First-principles data

We ran DFT (r2SCAN) on NaCdTl [Cmcm] and found that its volume of the unit cell is 645.4 Å³ and its number of atoms in the cell is 24.
When CdO [Fm-3m, No. 225] is calculated with DFT (r2SCAN), the volume of the unit cell is 104.2 Å³ and the number of formula units Z is 4.
When Ra2WO5 [P1, No. 1] is calculated with hybrid DFT (HSE06), the volume of the unit cell (32 atoms) is 680.0 Å³.
We ran PET-OMat-S (machine-learned potential) on Ag4TiTe2S2 [C2] and found that its volume of the unit cell is 469.2 Å³ and its number of formula units Z is 2.
When AlGaS2 [Cm] is calculated with HSE06+D3(BJ), the volume of the unit cell is 504.0 Å³ and the number of formula units Z is 6.
We ran DFT (r2SCAN) on TaW4Mo4 [I4/mmm, No. 139] and found that its volume of the unit cell is 287.8 Å³, its number of formula units Z is 2 and its volume per atom is 15.99 Å³.
We ran r²SCAN+rVV10 on Cd4OS3 [I-42m, No. 121] and found that its volume of the unit cell (Z = 2) is 358.6 Å³.
When GaF3 [R-3c, No. 167] is calculated with DFT (PBE), the volume of the unit cell (hexagonal axes) is 299.6 Å³, the number of formula units Z is 6 and the volume per atom is 12.48 Å³.
When CaScRh2 [Fm-3m, No. 225] is calculated with DFT (r2SCAN), the volume of the unit cell is 284.2 Å³ and the number of formula units Z is 4.
We ran DFT (r2SCAN) on Rb2NaLaSb2 [Ibam, No. 72] and found that its volume of the unit cell is 1020 Å³, its number of formula units Z is 4 and its volume per atom is 42.49 Å³.
We ran DFT (r2SCAN) on Rh3Tl2Pb [P-6m2, No. 187] and found that its volume of the unit cell is 124.5 Å³, its number of atoms in the cell is 6 and its volume per atom is 20.75 Å³.
We ran optPBE-vdW on FeNiLi2 [P4mm, No. 99] and found that its volume of the unit cell is 53.62 Å³ and its number of formula units Z is 1.
When NbCo2P3 [P-6m2] is calculated with DFT (r2SCAN), the volume of the unit cell is 78.66 Å³ and the number of atoms in the cell is 6.
When (SBr3)(BBr4) [R3m] is calculated with r²SCAN+D4, the volume of the unit cell (hexagonal axes) is 909.1 Å³ and the number of formula units Z is 3.
When A15 V3Au [Pm-3n, No. 223] is calculated with DFT (r2SCAN), the volume of the unit cell (8 atoms) is 116.6 Å³ and the volume per atom is 14.57 Å³.
When Sc4AlGaN6 [C2/m, No. 12] is calculated with r²SCAN+D3(BJ), the volume of the unit cell (24 atoms) is 251.5 Å³.